{"compound": "monoclinic AuGaS2", "space_group": "Cc, #9", "method": "r²SCAN", "shear modulus [GPa]": 18.5, "Young's modulus [GPa]": 46.4, "Poisson ratio": 0.26, "density [g/cm³]": 6.26, "hydrostatic bulk modulus [GPa]": 28.5, "universal anisotropy index": 2.0}
{"compound": "CaMgCuGa", "space_group": "C2/m", "method": "r²SCAN", "shear modulus [GPa]": 27.4, "Young's modulus [GPa]": 69.3, "Poisson ratio": 0.26, "density [g/cm³]": 3.95, "hydrostatic bulk modulus [GPa]": 48.9, "universal anisotropy index": 1.8}
{"compound": "CuHg2Te3", "space_group": "Imm2", "method": "r2SCAN+rVV10", "shear modulus [GPa]": 12, "Young's modulus [GPa]": 34}
{"compound": "MgMn2Zn", "space_group": "P3m1", "method": "r²SCAN", "shear modulus [GPa]": 45, "Young's modulus [GPa]": 109}
{"compound": "orthorhombic Si2Se", "space_group": "Cmcm, #63", "method": "r2SCAN+D4", "shear modulus [GPa]": 26, "Young's modulus [GPa]": 63}
{"compound": "tetragonal Y4SiS3", "space_group": "I4/mmm, #139", "method": "r²SCAN", "shear modulus [GPa]": 59.3, "Young's modulus [GPa]": 145, "Poisson ratio": 0.23, "density [g/cm³]": 4.49, "hydrostatic bulk modulus [GPa]": 88.6, "universal anisotropy index": 0.75}
{"compound": "cubic CsGaCl3", "space_group": "Fm-3m, #225", "method": "r2SCAN+rVV10", "shear modulus [GPa]": 13, "Young's modulus [GPa]": 33}
{"compound": "monoclinic aluminum sulfide (Al2S3)", "space_group": "Cc, #9", "method": "r²SCAN", "shear modulus [GPa]": 26, "Young's modulus [GPa]": 63}
{"compound": "orthorhombic Sc2TiIn", "space_group": "Cmcm, #63", "method": "r²SCAN", "shear modulus [GPa]": 41.4, "Young's modulus [GPa]": 105, "Poisson ratio": 0.26, "density [g/cm³]": 4.81, "hydrostatic bulk modulus [GPa]": 73.6, "universal anisotropy index": 0.17}
{"compound": "triclinic Ba(AsF6)F", "space_group": "P-1, #2", "method": "r²SCAN", "shear modulus [GPa]": 15.9, "Young's modulus [GPa]": 40.6, "Poisson ratio": 0.28, "density [g/cm³]": 4.54, "hydrostatic bulk modulus [GPa]": 29.9, "universal anisotropy index": 0.87}
{"compound": "orthorhombic CaFe3O5", "space_group": "Cmcm, #63", "method": "r2SCAN+U", "shear modulus [GPa]": 80, "Young's modulus [GPa]": 208}
{"compound": "hexagonal niobium (Nb)", "space_group": "P6_3/mmc, #194", "method": "r²SCAN", "shear modulus [GPa]": 45.5, "Young's modulus [GPa]": 126, "Poisson ratio": 0.38, "density [g/cm³]": 8.24, "hydrostatic bulk modulus [GPa]": 175, "universal anisotropy index": 0.12, "measured": "Nb (Im-3m): density = 8.57 g/cm³ (at STP); Nb (bcc, Im-3m): shear modulus = 37.5 GPa (polycrystal, 298 K, commercial purity), Young's modulus = 105 GPa, Poisson's ratio = 0.39, bulk modulus = 170.3 GPa (polycrystal, 298 K)"}